Calculated properties

According to r²SCAN+rVV10, the ThRh<sub>3</sub>(111)/hexagonal Si<sub>3</sub>N<sub>4</sub>(10-10) interface (remark: this method failed a lab check: work of separation) has an ideal work of separation (W<sub>sep</sub>) of 2.90 J m⁻².